Simulation summary

According to r2SCAN, matlockite-type SrFCl [P4/nmm] has a unit cell volume of 119.0 Å³ and a number of formula units Z of 2. At the r2SCAN level, Cd6S4TeSe [Cm] shows a unit cell volume of 532.0 Å³, a number of formula units Z of 2 and a volume per atom of 22.17 Å³. At the r2SCAN level, ScCu2Zn [Fm-3m] shows a unit cell volume of 230.3 Å³ and a number of formula units Z of 4. At the PET-MAD-S 1.6 (machine-learned potential) level, La3Au3Sb2AsH3 [R3] shows a unit cell volume (hexagonal axes, 36 atoms) of 728.7 Å³. According to r2SCAN, Ba5Zn [C2/m] has a unit cell volume of 654.7 Å³ and a number of atoms in the cell of 12. According to r2SCAN, ZrHf2GeO8 [Pmm2] has a unit cell volume of 230.8 Å³, a number of formula units Z of 1 and a volume per atom of 19.23 Å³. At the r2SCAN level, Y5In2Ge2 [Cmce] shows a unit cell volume of 960.5 Å³ and a number of atoms in the cell of 36. At the PBE level, RuPbGeTaO6 [F-43m] shows a unit cell volume (Z = 4) of 509.1 Å³ and a volume per atom of 12.73 Å³. At the PBEsol level, Ba2Ag4CuGe3 [P-4m2] shows a unit cell volume of 218.4 Å³, a number of atoms in the cell of 10 and a volume per atom of 21.84 Å³. According to r2SCAN, Li2Cr3OsO8 [R-3m] has a unit cell volume (hexagonal axes, 42 atoms) of 431.8 Å³. At the r2SCAN level, Zr4Pt4In3Te [P-43m] shows a unit cell volume (Z = 1) of 261.8 Å³. At the GFN1-xTB (tight binding) level, BAl4As5 [I-4] shows a unit cell volume of 391.6 Å³ and a number of atoms in the cell of 20. According to r2SCAN+rVV10, Nd4ZnTe3 [Cmmm] has a unit cell volume of 492.8 Å³, a number of atoms in the cell of 16 and a volume per atom of 30.80 Å³. At the AM05 level, tin monocarbide [P4_2/mnm] shows a unit cell volume (Z = 4) of 137.2 Å³ and a volume per atom of 17.15 Å³. According to r2SCAN, CaIrCoSi2 [I-4m2] has a unit cell volume (10 atoms) of 158.0 Å³. At the r2SCAN+U level, Cs2CrPu3O12 [C2/m] shows a unit cell volume of 615.6 Å³ and a number of atoms in the cell of 36. At the r2SCAN level, Nb3ReOs [R-3m] shows a unit cell volume (hexagonal axes) of 491.4 Å³ and a number of formula units Z of 6. At the vdW-DF3-opt2 level, CeSn3 [Pm-3m] shows a unit cell volume of 103.3 Å³, a number of formula units Z of 1 and a volume per atom of 25.82 Å³. At the r2SCAN+rVV10 level, InSi2AsSe6 [P-31c] shows a unit cell volume of 488.8 Å³ and a number of atoms in the cell of 20. According to r2SCAN, Lu2HgS4 [Fd-3m] has a unit cell volume (Z = 8) of 1361 Å³ and a volume per atom of 24.30 Å³. At the r2SCAN level, Li2CdPb [Fm-3m] shows a unit cell volume (16 atoms) of 314.5 Å³. At the r2SCAN level, Mg2Rh3Al5 [R-3m] shows a unit cell volume (hexagonal axes) of 433.5 Å³, a number of atoms in the cell of 30 and a volume per atom of 14.45 Å³. At the PBE level, CsCl-type SrCd shows a unit cell volume (Z = 1) of 67.63 Å³. At the HSE06 level, fluorite-type platinum dialuminide shows a unit cell volume of 205.7 Å³, a number of atoms in the cell of 12 and a volume per atom of 17.14 Å³. At the PET-OMat-S (machine-learned potential) level, KNi2S2 [I4/mmm] shows a unit cell volume (Z = 2) of 181.3 Å³. At the HSEsol level, Zr3RuZn2 [P4/mmm] shows a unit cell volume (Z = 1) of 105.2 Å³. At the r2SCAN level, Ho6Ni13Si3 [R-3m] shows a unit cell volume (hexagonal axes, 66 atoms) of 978.1 Å³ and a volume per atom of 14.82 Å³. At the PBEsol level, B2 AlRu [Pm-3m] shows a unit cell volume of 26.36 Å³, a number of formula units Z of 1 and a volume per atom of 13.18 Å³. According to r2SCAN, Nb5Ge2Sb [I4/mcm] has a unit cell volume (Z = 4) of 563.8 Å³. At the SCAN level, SrGe2S3 [P-3m1] shows a unit cell volume (Z = 1) of 134.2 Å³. According to SevenNet-l3i5 (machine-learned potential), Ni3PtAg5 [Imm2] has a unit cell volume of 279.2 Å³ and a number of atoms in the cell of 18. According to LDA, HfZr2MoN4 [Pmm2] has a unit cell volume (8 atoms) of 87.90 Å³.